HfCo$_6$Si$_4$ (P$\bar{6}$m2, #187); r2SCAN; plasma frequency ω$_p$ 1.87 eV; root mean square (RMS) electron velocity on the Fermi surface 2.05 ×10⁵ m/s; resistivity–mean free path product (ρλ) 31.0 ×10⁻¹⁶ Ω m²; lowest free-carrier plasma energy 1.82 eV; largest principal plasma frequency 1.90 eV; electrical resistivity times electron mean free path (ρ·λ) for transport along the best axis 29.2 ×10⁻¹⁶ Ω m²
LaCu$_{11}$Al (C2/m, #12); r2SCAN; plasma frequency ω$_p$ 4.27 eV; root mean square (RMS) electron velocity on the Fermi surface 5.35 ×10⁵ m/s; resistivity–mean free path product (ρλ) 15.5 ×10⁻¹⁶ Ω m²; lowest free-carrier plasma energy 3.52 eV; largest principal plasma frequency 4.72 eV; electrical resistivity times electron mean free path (ρ·λ) for transport along the best axis 13.1 ×10⁻¹⁶ Ω m²
TaVMo6 (P4/mmm); r2SCAN; plasma frequency ω$_p$ 6.91 eV; root mean square (RMS) electron velocity on the Fermi surface 7.56 ×10⁵ m/s; resistivity–mean free path product (ρλ) 8.49 ×10⁻¹⁶ Ω m²; lowest free-carrier plasma energy 6.82 eV; largest principal plasma frequency 7.07 eV; electrical resistivity times electron mean free path (ρ·λ) for transport along the best axis 8.18 ×10⁻¹⁶ Ω m²
BaSrAgIn (Amm2, #38); r2SCAN; plasma frequency ω$_p$ 3.23 eV; root mean square (RMS) electron velocity on the Fermi surface 4.32 ×10⁵ m/s; resistivity–mean free path product (ρλ) 21.6 ×10⁻¹⁶ Ω m²; lowest free-carrier plasma energy 2.29 eV; largest principal plasma frequency 3.79 eV; electrical resistivity times electron mean free path (ρ·λ) for transport along the best axis 15.1 ×10⁻¹⁶ Ω m²
CuGe (P6$_3$/mmc, #194); r2SCAN; plasma frequency ω$_p$ 8.77 eV; root mean square (RMS) electron velocity on the Fermi surface 11.9 ×10⁵ m/s; resistivity–mean free path product (ρλ) 7.78 ×10⁻¹⁶ Ω m²; lowest free-carrier plasma energy 8.21 eV; largest principal plasma frequency 9.04 eV; electrical resistivity times electron mean free path (ρ·λ) for transport along the best axis 7.38 ×10⁻¹⁶ Ω m²
BaPt2In2 (I4/mmm); r2SCAN; plasma frequency ω$_p$ 5.31 eV; root mean square (RMS) electron velocity on the Fermi surface 6.86 ×10⁵ m/s; resistivity–mean free path product (ρλ) 12.7 ×10⁻¹⁶ Ω m²; lowest free-carrier plasma energy 4.52 eV; largest principal plasma frequency 5.67 eV; electrical resistivity times electron mean free path (ρ·λ) for transport along the best axis 10.7 ×10⁻¹⁶ Ω m²
Pd$_5$AlSb (P4/mmm, #123); r2SCAN; plasma frequency ω$_p$ 3.52 eV; root mean square (RMS) electron velocity on the Fermi surface 7.35 ×10⁵ m/s; resistivity–mean free path product (ρλ) 31.0 ×10⁻¹⁶ Ω m²; lowest free-carrier plasma energy 3.12 eV; largest principal plasma frequency 4.22 eV; electrical resistivity times electron mean free path (ρ·λ) for transport along the best axis 22.8 ×10⁻¹⁶ Ω m²
Ca$_2$AgZn$_6$ (Fm$\bar{3}$m, #225); r2SCAN; plasma frequency ω$_p$ 4.97 eV; root mean square (RMS) electron velocity on the Fermi surface 6.10 ×10⁵ m/s; resistivity–mean free path product (ρλ) 12.8 ×10⁻¹⁶ Ω m²